First-principles data

crystal & space group & functional & remark & result \\
\hline
CoTe$_{2}$Tl & P$\bar{3}$m1 & r²SCAN & - & unit cell volume (Z = 1) 102.8 Å³; volume per atom 25.71 Å³ \\
ordered In$_{0.5}$Ga$_{0.5}$S$_{0.5}$Se$_{0.5}$ & C2/m & r2SCAN+rVV10 & - & volume of the unit cell (16 atoms) 390.1 Å³ \\
CoFe$_{4}$Ti & F$\bar{4}$3m & r²SCAN & doubtful & cell volume (Z = 4) 301.4 Å³ \\
YSc2P3 & I4/mmm & r²SCAN & - & cell volume 243.7 Å³; number of formula units Z 2; volume per atom 20.31 Å³ \\
Au$_{3}$NbTe$_{4}$ & P$\bar{4}$3m & r²SCAN & - & cell volume V (Z = 1) 247.7 Å³; volume per atom 30.96 Å³ \\
AgLaMg$_{5}$ & P4/mmm & r2SCAN+SOC & - & cell volume (Z = 1) 178.9 Å³ \\
AlGaO$_{3}$ & Pmn2$_{1}$ & PBE & - & volume of the unit cell 146.4 Å³; number of atoms in the cell 10 \\
BeO$_{4}$S & Pc & HSE06 & - & cell volume V 143.0 Å³; number of atoms in the cell 12 \\